rMGGAC run on KRbS (P4/nmm, #129) finished: direction-averaged hole mass mh (harmonic mean) = 2.180 m_0
r2SCAN meta-GGA run on AuGeIn2Sr (I4mm, #107) finished: ΔHf = -0.56 eV atom⁻¹